r2SCAN meta-GGA run on tetragonal Sc2AgAl9 [P4/mmm, No. 123] finished: interband ε2 (3 eV) = 18, interband ε2 (5 eV) = 6.1
r2SCAN meta-GGA run on low cristobalite (SiO2) finished: Frohlich coupling (hole) = 3.6, Frohlich coupling (electron) = 1.7
SevenNet-l3i5 (machine-learned potential) run on fluorite-type SnO2 [Fm-3m] finished: energy relative to the Pnma structure = 109.2 meV/atom
r2SCAN+rVV10 run on triclinic C16H12NiO12 [P-1, No. 2], (011) face, outermost layer O, subsurface H and CH finished: tensile surface stress averaged over directions = 0.3 N/m
r2SCAN+rVV10 with HSE06 band edges run on Sn(101) on top of K3AuO(110) (remark: this method failed a lab check: a barrier's change between two metals on one substrate) finished: electron barrier = 0.04 eV, hole barrier = 1.37 eV
r2SCAN+rVV10 run on monoclinic C14H16ClNO2 [P21, No. 4] finished: nearest neighbours (C–H) = 1.08 Å, nearest neighbours (C–O) = 1.22 Å, nearest neighbours (C–N) = 1.37 Å, nearest neighbours (C–C) = 1.39 Å, nearest neighbours (C–Cl) = 1.74 Å
r2SCAN shifted to the HSE06 gap run on triclinic Li3TcH7 [P1, No. 1] finished: calculated onset above band gap = 0.21 eV, onset of direct absorption at 10 per μm = 2.58 eV, direct absorption at 589 nm = 0.00 per μm, efficiency of an ideal solar cell 0.5 μm thick by direct absorption = 15.8 %
r2SCAN+U run on monoclinic Mg2Mn(PO4)2 [P21/c, No. 14] finished: calculated band gap = 4.1 eV
r2SCAN meta-GGA run on tetragonal Sr2PdPt4As3 [P-4m2, No. 115] finished: states at the Fermi level = 0.46 per eV per atom
DFT-LDA run on Ba3SrN4Cl2 [P1] finished: volume = 21 Å³ per atom
r2SCAN+rVV10 run on monoclinic Na2CeSnBr8 [P2/m, No. 10] finished: electrons per atom (filled shells, Ce 5d) = 1.7, electrons per atom (filled shells, Sn 5s) = 1.7, band centre from the Fermi level (filled shells, Sn 5s) = -5.76 eV, electrons per atom (filled shells, Sn 5p) = 1.6
BLYP run on monoclinic Cu2GeS3 finished: formation energy = -0.3 eV per atom; vs experiment: formation enthalpy -0.3691 eV/atom (298 K, EMF)
r2SCAN+rVV10 run on monoclinic K2Y2HfTe6 [C2/m, No. 12] finished: energy above hull = 31 meV/atom, cohesive energy = 4.38 eV/atom, density = 5.02 g/cm³, formation energy with spin-orbit coupling = -1.440 eV/atom
r2SCAN+rVV10 run on Cu2CdSnTe4(101) on top of RbErO2(0001) finished: work of separation = 0.47 J/m², shortest distance across = 3.62 Å, interface dipole = 3.35 eV
r2SCAN meta-GGA run on Pd9Pt2Ag [P4/mmm] finished: site moments (Pt) = 0.40 μB
r2SCAN+rVV10 run on P4/mmm TaRu(110) on I-42d AgGaSe2(110) finished: shortest distance across = 2.44 Å, interface dipole = 0.12 eV
r2SCAN meta-GGA run on tetragonal Y4Mg3Rh [P4/mmm, No. 123] finished: field gradient Vzz (Rh) = -1.84 ×10²¹ V/m², field gradient's asymmetry (Rh) = 0.00
HSE06 hybrid DFT run on K2TiTeS2 [Cmcm] finished: calculated least direct gap = 1.41 eV, calculated band gap with spin-orbit coupling = 1.38 eV, calculated least direct gap with spin-orbit coupling = 1.38 eV
r2SCAN meta-GGA run on hexagonal Zr2ZnAl3 [P63/mmc, No. 194] finished: mean Bader charge (Zr) = 1.01 e, mean Bader charge (Zn) = -1.21 e, mean Bader charge (Al) = -0.27 e
r2SCAN meta-GGA run on orthorhombic BaAg3Ga [Fmm2, No. 42] (remark: metallic, and in good metals electrons carry most of the heat) finished: bulk over shear modulus = 5.25, longitudinal sound speed = 3.08 km/s, transverse sound speed = 1.20 km/s, mean sound speed = 1.36 km/s, Debye temperature = 140 K, minimum lattice thermal conductivity = 0.37 W/(m K)
r2SCAN with spin–orbit coupling run on PbFCl-type BaClF, valence-band holes finished: Seebeck coefficient at 900 K (doping 1e+18 per cm³) = 838 μV/K, Seebeck coefficient at 900 K (doping 1e+19 per cm³) = 640 μV/K, Seebeck coefficient at 900 K (doping 1e+20 per cm³) = 442 μV/K, Seebeck coefficient at 900 K (doping 1e+21 per cm³) = 251 μV/K
r2SCAN meta-GGA run on rhombohedral Ti3Al2 [R-3m, No. 166] finished: field gradient Vzz (Al) = 1.37 ×10²¹ V/m², field gradient's asymmetry (Al) = 0.00, quadrupole coupling size (Al) = 4.87 MHz, highest NQR line (Al) = 1.46 MHz
HSE06+D3 run on Er-211 (BaEr2CuO5) finished: formation energy = -3.0 eV per atom
r2SCAN meta-GGA run on tetragonal HfCo4Al8 [I4/mmm, No. 139] finished: reflectance (450 nm) = 43 %, reflectance (550 nm) = 45 %, reflectance (633 nm) = 48 %, reflectance (650 nm) = 49 %
r2SCAN+rVV10 with HSE06 band edges run on MgI2(01-11)/Sr2NI(10-11) heterojunction, coincidence cell 2 finished: valence offset (film less substrate) = -2.31 eV, conduction offset (film less substrate) = -0.975 eV
r2SCAN+rVV10 shifted to the HSE06 gap run on triclinic Tl2GeOS2 [P-1, No. 2] finished: onset of direct absorption at 1 per μm = 3.00 eV, calculated onset above band gap = 0.23 eV, onset of direct absorption at 10 per μm = 3.34 eV, direct absorption at 589 nm = 0.00 per μm, efficiency of an ideal solar cell 0.5 μm thick by direct absorption = 4.3 %
r2SCAN+rVV10 shifted to the HSE06 gap run on monoclinic Sb2AsSe2 [C2/m, No. 12] finished: refractive index at long wavelengths = 4.28, electronic permittivity = 18.3, refractive index at 589 nm = 4.89, birefringence at long wavelengths = 0.434, birefringence at 589 nm = 1.775, onset of direct absorption at 1 per μm = 0.55 eV
r2SCAN meta-GGA run on monoclinic Hf4Zr3N8 [C2/m, No. 12] finished: bulk modulus = 243 GPa
r2SCAN+U+rVV10 run on CsTiCl3 [C2/m] finished: mean Bader charge (Cs) = 0.88 e, mean Bader charge (Ti) = 1.51 e, mean Bader charge (Cl) = -0.80 e
HSE06 hybrid DFT run on La3AgSiSe7 [P63], Al on Si's site (remark: further charges may be stable) finished: transition level above valence band (+1/-1) = 0.17 eV, transition level below conduction band (+1/-1) = 2.19 eV
r2SCAN meta-GGA run on tetragonal ScTiRu6B [P42/mmc, No. 131] finished: density of states within about 0.4 eV of the Fermi level = 1.080 states/eV per atom, energy relative to the F-43m order = -14.85 meV/atom
r2SCAN meta-GGA run on rhombohedral PdPt2Sb2 [R-3m, No. 166] finished: lowest optical phonon at the zone centre (negative if imaginary) = 67.89 cm⁻¹